1. Y2VMoSi2C in Cm: DFT-r2SCAN C_abs/V of a small sphere in water (400–700 nm) 14 μm²/μm³, C_abs/V of a small sphere in water (700–1350 nm) 4.7 μm²/μm³
2. SrAl3Si (strontium aluminum silicide) in I4mm: DFT-PBEsol frequency of the lowest Γ-point optical mode (negative values denote imaginary frequencies) 107.8 1/cm, basal-plane ρe-ph at room temperature 14.54 micro-ohm cm, c-axis ρe-ph at room temperature 47.17 micro-ohm cm, EPC constant λ 0.429, electronic MFP λe (T = 300 K) 8.381 nm